compound	symmetry	functional	remark	result
Hf3AlC2 MAX phase	P6_3/mmc	DFT (r2SCAN)	-	volume of the unit cell 183.0 Å³; number of formula units Z 2
K2PtCl6-type Rb2WCl6	-	DFT (LDA)	-	volume of the unit cell 866.3 Å³; number of atoms in the cell 36
Yb2NiZnSn2 intermetallic	Pmc2_1	DFT (r2SCAN)	-	volume of the unit cell (Z = 2) 256.4 Å³
indium gallium aluminum phosphide (InGa2Al3P6)	P3m1	DFT (r2SCAN)	-	volume of the unit cell 255.4 Å³; number of atoms in the cell 12
Ga2B4N3P3	Cm	DFT (PBEsol)	-	volume of the unit cell (Z = 2) 254.1 Å³; volume per atom 10.59 Å³
indium aluminum oxide (InAlO3)	R3m	PBE+D3(BJ)	-	volume of the unit cell (hexagonal axes, 15 atoms) 180.3 Å³
NaLiMg2Sb2O8	I-4	DFT (r2SCAN)	-	volume of the unit cell 1310 Å³; number of formula units Z 8; volume per atom 11.70 Å³
TaTcIrAl	F-43m	DFT (r2SCAN)	-	volume of the unit cell (Z = 4) 238.4 Å³
MgMn2Se2Te	Imm2	r²SCAN+rVV10	not the ground state	volume of the unit cell 332.0 Å³; number of formula units Z 2; volume per atom 27.66 Å³
Hg5S3Se2	Cm	vdW-DF-C09	-	volume of the unit cell 551.2 Å³; number of formula units Z 2
titanium zinc silicide (Ti5ZnSi2)	I4/mmm	DFT (PBEsol)	-	volume of the unit cell 236.5 Å³; number of atoms in the cell 16
ordered Sn3P0.5As1.5	R-3m	DFT (r2SCAN)	-	volume of the unit cell (hexagonal axes, 30 atoms) 902.8 Å³; volume per atom 30.09 Å³
Na2UTe2O10	C2/m	r²SCAN+rVV10	-	volume of the unit cell (30 atoms) 408.0 Å³
barium bismuth sulfide (Ba4Bi2S)	I4/mmm	PET-OMat-S (machine-learned potential)	-	volume of the unit cell (14 atoms) 643.2 Å³
ordered Hf0.5ZrTi0.5SO3	C2	hybrid DFT (HSE06)	-	volume of the unit cell (24 atoms) 397.8 Å³
Zr4InN2S	P-6m2	r²SCAN+D3(BJ)-ATM	-	volume of the unit cell (Z = 1) 128.7 Å³
InB4N2As3	R3m	r²SCAN+rVV10	-	volume of the unit cell (hexagonal axes, Z = 3) 374.9 Å³
Ba2NiPd2PtTl2In2	Pm	DFT (r2SCAN)	-	volume of the unit cell 246.6 Å³; number of formula units Z 1
ruthenium iridium oxide (RuIrO3)	P2/m	DFT (r2SCAN)	-	volume of the unit cell 876.0 Å³; number of atoms in the cell 80; volume per atom 10.95 Å³
lead tin mercury selenide (Pb2Sn2HgSe5)	Cm	PET-MAD-S 1.6 (machine-learned potential)	-	volume of the unit cell 571.6 Å³; number of formula units Z 2; volume per atom 28.58 Å³
Pd9Cd2In	P-3m1	HSE12	-	volume of the unit cell (12 atoms) 191.9 Å³
CoZn2Ga intermetallic	Cmmm	DFT (r2SCAN)	-	volume of the unit cell (8 atoms) 124.0 Å³
WGeSi	I4mm	AM05	-	volume of the unit cell (Z = 2) 85.06 Å³
PbHgSe2	Amm2	r²SCAN+rVV10	-	volume of the unit cell (Z = 2) 210.4 Å³